Computed values

CaY$_{3}$Ir$_{8}$ [R3m, #160] | DFT (r2SCAN) | mean interband ε2 from 800 to 2500 nm 60
Co$_{2}$FeGe [P4/mmm, #123] | DFT (r2SCAN) | mean interband ε2 from 800 to 2500 nm 15
NiPd$_{4}$Zn$_{3}$ [P4/mmm, #123] | DFT (r2SCAN) | mean interband ε2 from 800 to 2500 nm 39
SrLa$_{4}$Te$_{5}$ [I4/mmm, #139] | r2SCAN+rVV10 | mean interband ε2 from 800 to 2500 nm 5.0
Ca2Au3Sn [Pmm2] | DFT (r2SCAN) | mean interband ε2 from 800 to 2500 nm 24
Hf6IrBi2 [P-62m] | DFT (r2SCAN) | mean interband ε2 from 800 to 2500 nm 31
Ba$_{8}$Pd$_{3}$Pt [R$\bar{3}$m, #166] | r2SCAN+rVV10 | mean interband ε2 from 800 to 2500 nm 19
Ti$_{2}$GaN MAX phase | DFT (r2SCAN) | mean interband ε2 from 800 to 2500 nm 29
HoNiGe [Pnma, #62] | DFT (r2SCAN) | mean interband ε2 from 800 to 2500 nm 18
LaScNi$_{2}$Al$_{4}$ [Amm2, #38] | DFT (r2SCAN) | mean interband ε2 from 800 to 2500 nm 30
Hf2GeSi [P21/m] | DFT (r2SCAN) | mean interband ε2 from 800 to 2500 nm 42
ZrIrAl [Pnma, #62] | DFT (r2SCAN) | mean interband ε2 from 800 to 2500 nm 40
Sr$_{2}$Zn$_{4}$AlSi$_{3}$ [P$\bar{4}$m2, #115] | DFT (r2SCAN) | mean interband ε2 from 800 to 2500 nm 15
Y$_{2}$Ir$_{4}$ZnGe$_{3}$ [P$\bar{4}$m2, #115] | DFT (r2SCAN) | mean interband ε2 from 800 to 2500 nm 27
Cr2GeC [R-3m] | DFT (r2SCAN) | mean interband ε2 from 800 to 2500 nm 32
Ti$_{2}$TaIn [P4/mmm, #123] | DFT (r2SCAN) | mean interband ε2 from 800 to 2500 nm 33
La$_{2}$Ru$_{12}$P$_{7}$ [P$\bar{6}$, #174] | DFT (r2SCAN) | mean interband ε2 from 800 to 2500 nm 35
Ru₂ZnB [Cmcm, orthorhombic] | DFT (r2SCAN) | mean interband ε2 from 800 to 2500 nm 28
Sc$_{2}$Pt$_{2}$Ga$_{3}$Sn [Cm, #8] | DFT (r2SCAN) | mean interband ε2 from 800 to 2500 nm 26
Hf$_{5}$Ir$_{3}$ [P6$_{3}$/mcm, #193] | DFT (r2SCAN) | mean interband ε2 from 800 to 2500 nm 34
MoAuAl2 [P4/mmm] | DFT (r2SCAN) | mean interband ε2 from 800 to 2500 nm 13
La2Rh4Zn3 [Cmce] | DFT (r2SCAN) | mean interband ε2 from 800 to 2500 nm 43
TaNb4Ir5 [P4/mmm] | DFT (r2SCAN) | mean interband ε2 from 800 to 2500 nm 16
Ni2NbSb [P63/mmc] | DFT (r2SCAN) | mean interband ε2 from 800 to 2500 nm 30